DFT results

LiGa [Fd-3m]
functional: optB86b-vdW
calculated VBM–CBM gap: 0.00 eV

Sr2CoO3 [C2/m], double counting: following, kelvin: 600
functional: PBEsol+DMFT at 600 K, paramagnetic
PM-phase electronic gap within DMFT: 2.1 eV
maximum persistent local magnetic moment along one axis in the paramagnetic state (DMFT): 2.8 μ_B
maximum instantaneous local moment along a single axis (DMFT): 2.88 μ_B

Mg2NiCu [Fm-3m]
functional: GGA-PBE
net magnetization: 0.00 μB per atom

LiAlTe2 [I-42d]
functional: r²SCAN
density ρ: 3.98 g/cm³
energy above the convex hull of competing phases: -57 meV/atom
cohesion energy: 3.28 eV per atom

half-Heusler TiPtGe [F-43m], at 3 GPa
functional: GW (G0W0@PBEsol)
calculated VBM–CBM gap: 1.28 eV

ZnRh2Se4 [Fd-3m]
functional: r²SCAN
density ρ: 6.83 g/cm³
energy above the convex hull of competing phases: 5 meV/atom
cohesion energy: 3.81 eV per atom

NaLi3TiO4 [P-43m]
functional: r2SCANh
calculated VBM–CBM gap: 6.00 eV

Ag4OS [P-43m]
functional: r²SCAN
volume: 21.5 Å³ per atom

Lu [P63/mmc], +1% biaxial strain in the (0001) plane
functional: GGA-PBE
softest optical mode frequency at q = 0 (negative if unstable): 70.06 1/cm

Hf4Ta2O13 [P1]
functional: HSE
net magnetization: 0.00 μB per atom

V-phase Sc2AlSi2
functional: r²SCAN
flat-surface absorptance averaged over the solar spectrum: 47 %
localized surface plasmon resonance quality factor −ε_1/ε_2 at 633 nm: 0.00
reflectance at 633 nm: 50 %
daylight transmittance at a film thickness of 10 nm: 18 %
polarization contrast in reflectance at 633 nm: 5 points
mean imaginary relative permittivity ε″ due to interband transitions in the 800–2500 nm range: 26.0

PdMg [P4/mmm]
functional: DFT-LDA
electronic density of states near the Fermi level (within about 0.2 eV): 0.283 states/eV per atom
mean Fermi velocity ⟨v_F⟩: 9.342 10⁵ m/s

NbWAlC [P63mc]
functional: WC
electronic density of states near the Fermi level (within about 0.2 eV): 0.398 states/eV per atom

MAX-phase Ti2CGe
functional: GGA-PBEsol
room-temperature resistivity: 16.1 μΩ·cm
observed: resistivity = 30 μΩ cm (211 MAX phase, 300 K)

Rb2SiF6 [Fm-3m]
functional: r2SCAN+rVV10
density ρ: 3.64 g/cm³
energy above the convex hull of competing phases: -83 meV/atom
cohesion energy: 4.77 eV per atom
observed: density = 3.33 g/cm³

Ti6Co8Ni8Si7 [Fm-3m]
functional: r²SCAN
density ρ: 6.99 g/cm³
cohesion energy: 5.31 eV per atom
total DOS at the Fermi energy: 0.608 per eV per atom

TmAg2AsS4 [P2], gap: HSE06, wavelength: 589, thickness: 500
functional: an independent-particle absorption spectrum (PBE, shifted to HSE06's gap)
remark: 4f levels left out
calculated energy of the absorption threshold above the fundamental gap: 0.96 eV
spread of the absorption onset energy E_onset between polarisations: 0.04 eV
α at λ = 589 nm: 0.00 per μm
theoretical maximum solar cell efficiency for a film 500 nm thick: 8.6 %
index of refraction at 589 nm: 3.71
589 nm birefringence: 0.998

LiSrNi4P4 [P4/mmm]
functional: r²SCAN
volume: 14.8 Å³ per atom

Te2Cl [Pnma]
functional: r²SCAN
density ρ: 4.87 g/cm³
energy above the convex hull of competing phases: 16 meV/atom
cohesion energy: 2.25 eV per atom
observed: density = 5.08 g/cm³ (single crystal, X-ray)

chalcopyrite AgGaSe2
functional: GGA-PBEsol
calculated VBM–CBM gap: 0.23 eV
observed: band gap = 1.8 eV (chalcopyrite, 298 K)

ordered W0.5Mo0.5N [P-6m2]
functional: PET-OMAD-S (machine-learned potential)
formation energy from the elements: -0.43 eV per atom

WCrP2 [P3m1]
functional: r²SCAN
electronic density of states near the Fermi level (within about 0.4 eV): 0.509 states/eV per atom

Sr2Mg2Rh [P21/m]
functional: GGA-PBEsol
density ρ: 3.59 g/cm³
total DOS at the Fermi energy: 0.50 per eV per atom

ZnNH [Pca21]
functional: rev-vdW-DF2
net magnetization: 0.00 μB per atom